First-principles data

CaPt2AuB (space group P4mm, tetragonal); r2SCAN meta-GGA; r2SCAN resistivity of a square wire of width 8 nm at 300 K: 30.2 μΩ cm
C15H13Br4NO4 (space group P-1, triclinic); r2SCAN+rVV10; DOS effective mass md* of the conduction band: 11 m_0; 300 K effective density of conduction-band states NC: 9.6e+20 per cm³; ΔE to next CB: 0.02 eV; effective mass (holes): 11 m_0; hole density-of-states effective mass: 7.6 m_0; 300 K effective density of valence-band states NV: 5.3e+20 per cm³
TlGdW2O8 (space group C2/c, monoclinic); r2SCAN meta-GGA; hull distance: 0.0 meV atom⁻¹; cohesive energy per atom: 6.30 eV/atom; crystal density: 8.74 g/cc; formation energy per atom including spin-orbit coupling: -2.544 eV/atom
ordered Si0.5Sn0.5 (space group Pnnm, orthorhombic); HSE06 hybrid DFT (remark: doubtful: it includes the strain energy of another functional's geometry); ΔEf: 0.12 eV/atom
Y3FeC4 (space group Immm, orthorhombic); r2SCAN meta-GGA; 4d orbital population per Y atom (occupied states): 2.0; Y 4d-band center vs. EF (occupied states): -3.16 eV; 3d orbital population per Fe atom (occupied states): 6.5; Fe 3d-band center vs. EF (occupied states): -3.07 eV; 2p orbital population per C atom (occupied states): 3.3; C 2p-band center vs. EF (occupied states): -4.30 eV
Ti4SnS5Se5 (space group P3m1, trigonal); MN15-L; density of states within about 0.4 eV of the Fermi energy: 0.215 states/eV per atom
rock-salt PuTe; r2SCAN+rVV10; spectral position of the reflectivity minimum: 510 nm; reflectivity at the bottom of the spectral dip: 20 %
half-Heusler NiZnSb, dilute limit of Al doping; r2SCAN meta-GGA (remark: it replaces Zn; with a chemical potential of -0.22 eV for the replaced atom); solution enthalpy referenced to the pure solute element: -0.77 eV
CuTi(PO4)2 (space group P21/m), (10-1) surface, ending in 2 O over O; r2SCAN meta-GGA; offset of occupied surface levels above the VB edge: 0.18 eV; directionally averaged tensile surface stress: 0.1 N/m
Y3CuO6 (space group P-1, triclinic); HSE06 hybrid DFT; electronic dielectric constant: 4.51; refractive index: 2.12; birefringence δ: 0.371; below-gap reflectance: 0.129; optical polarizability: 16.6 Å³ per formula unit
Rb4HCl2Br (space group P2/m, monoclinic); G0W0+BSE; binding energy E_bind of the lowest momentum-direct exciton: 1.419 eV; lowest bright exciton energy: 5.133 eV; refractive index at 589 nm including excitonic effects: 1.625
InB2N3 (space group P6_3/m, hexagonal); r2SCAN+rVV10; V/N: 11.0 A^3/atom
RuCu2O5 (space group I4mm, tetragonal); r2SCAN+rVV10; calculated energy band gap: 0.00 eV
Ag2Cd3Cl8 (space group C2/m, monoclinic); r2SCAN + spin-orbit coupling; SOC-induced valence-band spin splitting: 0.00 meV; spin-splitting coefficient αVB: 0.00 eV Å; conduction band spin-splitting energy: 0.00 meV; SOC-induced spin-splitting parameter α (conduction band): 0.00 eV Å
SrAuSn3 (space group I4mm, tetragonal); PET-OMat-S (machine-learned potential); V/N: 28.6 A^3/atom
ordered ZnTe0.875Se0.125 (space group F-43m, cubic); an independent-particle absorption spectrum (r2SCAN, shifted to HSE06's gap); photon energy at which the absorption coefficient reaches 1 μm⁻¹: 1.95 eV; long-wavelength birefringence in the independent-particle approximation: 0.000; spread in the absorption edge across light polarizations: 0.00 eV; long-wavelength refractive index (IPA): 2.69; independent-particle electronic dielectric constant: 7.26; theoretical maximum solar cell efficiency for a film 100 nm thick: 8.8 %